formula  symmetry  system  method  remark  ε(+1/0) − Ev [eV]  Ec − ε(+1/0) [eV]  ε(0/-1) − Ev [eV]  Ec − ε(0/-1) [eV]
rhombohedral barium hexafluorotitanate (BaTiF6)  R-3m  Al_{Ti} defect  DD-RSH-CAM  further charges may be stable  2.80  7.80  3.92  6.68